With LDA, we obtain for cubic perovskite CsCdF3 (Pm-3m) (+2% biaxial strain in the (001) plane, other dimensions held) (remark: doubtful) a hole eff. mass (directional harmonic avg.) of 0.978 m₀.
With WC, we obtain for cubic BAs (F-43m) (+1.5% biaxial strain in the (001) plane) a hole eff. mass (directional harmonic avg.) of 0.220 m₀.
Calculations on Hf1 O6 Pb2 Zr1 (P4mm) (1 + 1 superlattice) with PBE yield a hole eff. mass (directional harmonic avg.) of 0.576 m₀.
Calculations on Ag2 Al1 In1 Te4 (I-4) with LDA yield a hole eff. mass (directional harmonic avg.) of 0.168 m₀, an arithmetic mean of the Voigt and Reuss shear moduli of 16.96 GPa, a modulus of elasticity (Hill average) of 45.97 GPa, a maximum phonon frequency at Γ (simulation cell) of 303.0 cm⁻¹, a mixing enthalpy with respect to I-42d AgInTe$_{2}$ and I-42d AgAlTe$_{2}$ of 0.810 meV atom⁻¹ and a Voigt-Reuss-Hill Poisson ratio ν$_{VRH}$ of 0.355.
With LAK, we obtain for Al1 B2 In1 O6 (R-3) a hole eff. mass (directional harmonic avg.) of 2.696 m₀ and a mixing enthalpy with respect to R-3c InBO$_{3}$ and R-3c AlBO$_{3}$ of -8.203 meV atom⁻¹.
With LDA, we obtain for hexagonal Na$_{3}$Sb (-2% biaxial strain in the (0001) plane) a hole eff. mass (directional harmonic avg.) of 0.214 m₀, a strain-induced change in total energy of 4.854 meV atom⁻¹ and a mean in-plane stress σ$_{∥}$ (positive = tensile) of -1.435 GPa.
With PBEsol, we obtain for scheelite-type BaMoO$_{4}$ (I4$_{1}$/a) (at 6 GPa) (remark: doubtful) a hole eff. mass (directional harmonic avg.) of 2.651 m₀.
Calculations on Be1 Cd1 S1 Se1 (P3m1) (-1.5% biaxial strain in the (0001) plane) with revPBE yield a hole eff. mass (directional harmonic avg.) of 0.379 m₀.
Calculations on B3 P2 Sb1 (I-4m2) with PBEsol yield a hole eff. mass (directional harmonic avg.) of 0.254 m₀.
Calculations on zinc-blende ZnS (-3% uniaxial strain along [001]) with TASK yield a hole eff. mass (directional harmonic avg.) of 0.474 m₀. Experiment gives unstrained ZnS (zincblende, F-43m) a hole mass of 0.59 m_e (300 K).
With PBE, we obtain for zinc-blende CdTe (F-43m) (-3% uniaxial strain along [111], other dimensions held) a hole eff. mass (directional harmonic avg.) of 0.175 m₀. Experiment gives unstrained CdTe (F-43m) a hole mass of 0.72 m_e.
Calculations on CaC2-type BaO$_{2}$ (at 7.5 GPa) with PBEsol yield a hole eff. mass (directional harmonic avg.) of 2.552 m₀.
With rev-vdW-DF2, we obtain for B1 Ga1 In1 N3 (Cmcm) a hole eff. mass (directional harmonic avg.) of 0.378 m₀.
With rSCAN, we obtain for C2 Cs1 K1 Pt1 (P2/m) (1 + 1 superlattice) a hole eff. mass (directional harmonic avg.) of 0.397 m₀.
Calculations on cubic antiperovskite Ca$_{3}$NSb (-1.6% uniaxial strain along [001]) with PBEsol (remark: doubtful: the gap is so narrow that the bands may be inverted) yield a hole eff. mass (directional harmonic avg.) of 0.139 m₀.
Calculations on K2 Mg2 P1 Sb1 (Imma) with rev-vdW-DF2 (remark: doubtful) yield a hole eff. mass (directional harmonic avg.) of 0.637 m₀.
Calculations on Cs1 F4 Li3 (Pm-3m) with PBE (remark: doubtful) yield a hole eff. mass (directional harmonic avg.) of 0.961 m₀.
Calculations on rock-salt CaS with PBEsol+D3(BJ) yield a hole eff. mass (directional harmonic avg.) of 0.446 m₀.
Calculations on GaAl2N3 (I4/mmm) with revTPSS yield a hole eff. mass (directional harmonic avg.) of 0.726 m₀.
With PBEsol, we obtain for F4 Li1 Ni1 Tl1 (I4mm) (remark: doubtful) a hole eff. mass (directional harmonic avg.) of 5.774 m₀.
Calculations on Ga4 S3 Se1 (P3m1) (+0.75% biaxial strain in the (0001) plane) with PBE yield a hole eff. mass (directional harmonic avg.) of 0.330 m₀.
With PBE, we obtain for zinc-blende InP (F-43m) (-2.25% uniaxial strain along [001], other dimensions held) a hole eff. mass (directional harmonic avg.) of 0.136 m₀. In experiments on unstrained InP (F-43m), the hole mass is 0.4 m_e (averaged).
Calculations on LiLu4AlSe8 (F-43m) (+2.4% biaxial strain in the (110) plane) with revTPSS yield a hole eff. mass (directional harmonic avg.) of 0.412 m₀.
Calculations on Al1 In1 N2 (P3m1) with PBEsol yield a hole eff. mass (directional harmonic avg.) of 0.402 m₀.
With PBEsol, we obtain for La1 Nb1 S4 (C2/c) (remark: doubtful) a hole eff. mass (directional harmonic avg.) of 0.393 m₀.
Calculations on c-BP (at 5 GPa) with r2SCAN yield a hole eff. mass (directional harmonic avg.) of 0.259 m₀.
With r2SCAN, we obtain for rock-salt PbSe (Fm-3m) (+2.25% biaxial strain in the (001) plane) a hole eff. mass (directional harmonic avg.) of 0.147 m₀, a strain-induced change in total energy of 11.42 meV atom⁻¹ and a mean in-plane stress σ$_{∥}$ (positive = tensile) of 2.698 GPa. As measured, unstrained PbSe (halite, Fm-3m) has a hole mass of 0.34 m_e.
Calculations on B1 Ga1 P1 Sb1 (P3m1) (+3% biaxial strain in the (0001) plane, other dimensions held) with PBEsol yield a hole eff. mass (directional harmonic avg.) of 0.206 m₀, a strain-induced change in total energy of 23.73 meV atom⁻¹ and a mean in-plane stress σ$_{∥}$ (positive = tensile) of 6.252 GPa.
Calculations on Mo1 Se1 Te1 (P6$_{3}$mc) with LDA yield a hole eff. mass (directional harmonic avg.) of 1.018 m₀.
Calculations on Ge1 Mg1 O3 (C2/m) with WC yield a hole eff. mass (directional harmonic avg.) of 2.928 m₀.
With PBE, we obtain for Ca2 N1 Sb1 Sr1 (P4/mmm) (remark: doubtful: the gap is so narrow that the bands may be inverted) a hole eff. mass (directional harmonic avg.) of 0.137 m₀.
With PBEsol, we obtain for sphalerite-type CdSe (-2.4% uniaxial strain along [001], other dimensions held) a hole eff. mass (directional harmonic avg.) of 0.122 m₀, a strain-induced change in total energy of 3.443 meV atom⁻¹ and a σ (uniaxial, tension positive) of -1.542 GPa. Experimentally, unstrained CdSe (P63mc) has a hole mass of 0.6 m_e (density-of-states).